Computed values

NiPd<sub>3</sub> (I4/mmm)
functional: r2SCAN meta-GGA
density ρ: 11.2 g cm⁻³

Pr7O8Te2 (R-3m)
functional: r2SCAN+D4
density ρ: 6.93 g cm⁻³
signed distance to the hull of all other phases (positive above): 131 meV atom⁻¹
DOS at E<sub>F</sub>: 0.27 per eV per atom